Computed values

formula & space group & method & remark & result \\
\hline
monoclinic Bi$_3$SbO$_4$F$_4$ & Cm & rVV10 & - & volume of the conventional unit cell 364.5 Å³; number of formula units Z 2 \\
MoSi2P4 & R3m & r2SCAN & - & volume of the conventional unit cell (hexagonal axes, Z = 3) 401.5 Å³ \\
Al4Si4As3P & Cm & r2SCAN & - & volume of the conventional unit cell (24 atoms) 520.1 Å³; volume per atom 21.67 Å³ \\
ferrite (iron) & - & CHGNet 0.3.0 (machine-learned potential) & - & volume of the conventional unit cell 23.08 Å³; number of atoms in the cell 2; volume per atom 11.54 Å³ \\
tetragonal AuCuAg$_2$ & P4/mmm & MACE-MPA-0 (machine-learned potential) & - & volume of the conventional unit cell (4 atoms) 66.33 Å³ \\
cubic Ag$_3$BiSe$_4$ & P$\bar{4}$3m & WC & - & volume of the conventional unit cell 219.2 Å³; number of formula units Z 1 \\
FeRu2Rh & I-4m2 & LDA & not the ground state; doubtful & volume of the conventional unit cell (8 atoms) 98.83 Å³ \\
tetragonal Li$_2$PbTa$_2$O$_7$ & I4/mmm & PBE & - & volume of the conventional unit cell 292.5 Å³; number of atoms in the cell 24 \\
monoclinic Mg$_3$NbO$_5$ & C2/m & r2SCAN & - & volume of the conventional unit cell 377.6 Å³; number of atoms in the cell 36 \\
Zr6Bi2SbO6 & Fmmm & MACE-MPA-0 (machine-learned potential) & - & volume of the conventional unit cell 974.3 Å³; number of formula units Z 4 \\
orthorhombic Ti$_2$Pd$_2$Pt & Cmcm & r2SCAN & - & volume of the conventional unit cell 307.2 Å³; number of formula units Z 4; volume per atom 15.36 Å³ \\
rhombohedral RbNaNi$_2$F$_6$ & R32 & r2SCAN+rVV10 & - & volume of the conventional unit cell (hexagonal axes, 30 atoms) 374.7 Å³; volume per atom 12.49 Å³ \\
MgCdSSe & Pmm2 & LDA & - & volume of the conventional unit cell 100.0 Å³; number of formula units Z 1 \\
monoclinic Na$_5$BiF$_8$ & C2/m & WC & - & volume of the conventional unit cell (28 atoms) 452.5 Å³ \\
orthorhombic Mo$_2$IrCu$_2$Pt$_3$ & Pmm2 & PBEsol & - & volume of the conventional unit cell (8 atoms) 113.1 Å³; volume per atom 14.14 Å³ \\
HP-LaPdSn & - & r2SCAN & - & volume of the conventional unit cell 216.4 Å³; number of atoms in the cell 9 \\
orthorhombic Nb$_2$Rh$_2$B$_3$ & Cmc2$_1$ & r2SCAN & - & volume of the conventional unit cell (28 atoms) 318.6 Å³ \\
tetragonal Ni$_3$PtPd$_8$Tl$_4$ & I4/mmm & SOGGA & - & volume of the conventional unit cell (Z = 2) 489.3 Å³ \\
Pd2PtAl & P4/mmm & HSE06 & - & volume of the conventional unit cell 57.97 Å³; number of atoms in the cell 4 \\
ScVMoO7 & Pnma & r2SCAN+rVV10 & - & volume of the conventional unit cell (40 atoms) 643.6 Å³; volume per atom 16.09 Å³ \\
rhombohedral MgI$_2$ (magnesium iodide) & R$\bar{3}$m & PET-MAD-S 1.6+D3(BJ) (machine-learned potential) & - & volume of the conventional unit cell (hexagonal axes, 9 atoms) 305.1 Å³ \\
orthorhombic TiPO$_4$ (titanium(III) phosphate) & Cmcm & PET-OMAD-S (machine-learned potential) & - & volume of the conventional unit cell 254.9 Å³; number of atoms in the cell 24 \\
orthorhombic CaY$_2$F$_8$ & Fmm2 & r2SCAN & - & volume of the conventional unit cell 640.2 Å³; number of atoms in the cell 44 \\
monoclinic Ag$_2$CuSn & P2$_1$/m & SevenNet-0 (machine-learned potential) & - & volume of the conventional unit cell (8 atoms) 142.7 Å³ \\